Compound & Space group & Theory & Result \\
\hline
monoclinic Rb2USb2Se6 & C2/m & r2SCAN+rVV10 & density-of-states mass of conduction electrons 15 m_e; effective density of states for electrons at room temperature 1.4e+21 cm^-3; energy offset of the next same-spin conduction band 0.00 eV; effective mass of a hole (m*_h) 7.4 m_e; valence band DOS mass 6.5 m_e; valence band effective density of states N_v at room temperature 4.1e+20 cm^-3 \\
Cd3SeF4 & Cc & r2SCAN meta-GGA & density-of-states mass of conduction electrons 0.28 m_e; effective density of states for electrons at room temperature 3.6e+18 cm^-3; ΔE to next CB 2.45 eV; effective mass of a hole (m*_h) 4.8 m_e; valence band DOS mass 7.5 m_e; valence band effective density of states N_v at room temperature 5.2e+20 cm^-3 \\
monoclinic SbF5 & C2/c & r2SCAN+rVV10 & density-of-states mass of conduction electrons 0.84 m_e; effective density of states for electrons at room temperature 1.9e+19 cm^-3; ΔE to next CB 1.90 eV; effective mass of a hole (m*_h) 12 m_e; valence band DOS mass 27 m_e; valence band effective density of states N_v at room temperature 3.5e+21 cm^-3 \\
NaAgOsBr6 & P-31c & r2SCAN+rVV10 & density-of-states mass of conduction electrons 8.6 m_e; effective density of states for electrons at room temperature 6.3e+20 cm^-3; energy offset of the next same-spin conduction band 0.01 eV; effective mass of a hole (m*_h) 4.8 m_e; valence band DOS mass 5.4 m_e; valence band effective density of states N_v at room temperature 3.2e+20 cm^-3 \\
monoclinic MgNiNpO6 & C2/c & r2SCAN+U & density-of-states mass of conduction electrons 17 m_e; effective density of states for electrons at room temperature 1.8e+21 cm^-3; energy offset of the next same-spin conduction band 0.00 eV; effective mass of a hole (m*_h) 8.1 m_e; valence band DOS mass 11 m_e; valence band effective density of states N_v at room temperature 9.2e+20 cm^-3 \\
SrNpTiO6 & P-31c & r2SCAN meta-GGA & density-of-states mass of conduction electrons 16 m_e; effective density of states for electrons at room temperature 1.7e+21 cm^-3; energy offset of the next same-spin conduction band 0.00 eV; energy separation to the opposite-spin conduction band minimum 0.12 eV; valence band DOS mass 29 m_e; valence band effective density of states N_v at room temperature 4e+21 cm^-3 \\
monoclinic C13H17BrClNO2 & P21 & r2SCAN+rVV10 & density-of-states mass of conduction electrons 3.1 m_e; effective density of states for electrons at room temperature 1.3e+20 cm^-3; ΔE to next CB 0.00 eV; valence band DOS mass 19 m_e; valence band effective density of states N_v at room temperature 2.1e+21 cm^-3; valence-band separation E_v1 − E_v2 0.00 eV \\
cubic Cs2CdNiF6 & Fm-3m & r2SCAN+U & density-of-states mass of conduction electrons 0.54 m_e; effective density of states for electrons at room temperature 1e+19 cm^-3; energy offset of the next same-spin conduction band 0.23 eV; effective mass of a hole (m*_h) 1.2 m_e; valence band DOS mass 2.5 m_e; valence band effective density of states N_v at room temperature 1e+20 cm^-3 \\
orthorhombic Cs4Au2BiAs & Amm2 & r2SCAN+rVV10 & density-of-states mass of conduction electrons 0.76 m_e; effective density of states for electrons at room temperature 1.7e+19 cm^-3; ΔE to next CB 0.71 eV; effective mass of a hole (m*_h) 1.6 m_e; valence band DOS mass 1.6 m_e; valence band effective density of states N_v at room temperature 5.1e+19 cm^-3 \\
MgZn2MnS4 & I-42m & r2SCAN meta-GGA & density-of-states mass of conduction electrons 0.35 m_e; effective density of states for electrons at room temperature 5.2e+18 cm^-3; energy offset of the next same-spin conduction band 0.30 eV; effective mass of a hole (m*_h) 1.6 m_e; valence band DOS mass 2.6 m_e; valence band effective density of states N_v at room temperature 1e+20 cm^-3 \\
orthorhombic YAuOSe & Cmme & r2SCAN meta-GGA & density-of-states mass of conduction electrons 1.3 m_e; effective density of states for electrons at room temperature 3.8e+19 cm^-3; ΔE to next CB 0.72 eV; effective mass of a hole (m*_h) 0.35 m_e; valence band DOS mass 1.7 m_e; valence band effective density of states N_v at room temperature 5.6e+19 cm^-3 \\
CsAgPSe3 & P21/c & r2SCAN+rVV10 & density-of-states mass of conduction electrons 0.89 m_e; effective density of states for electrons at room temperature 2.1e+19 cm^-3; ΔE to next CB 0.41 eV; effective mass of a hole (m*_h) 1.3 m_e; valence band DOS mass 1.3 m_e; valence band effective density of states N_v at room temperature 3.7e+19 cm^-3 \\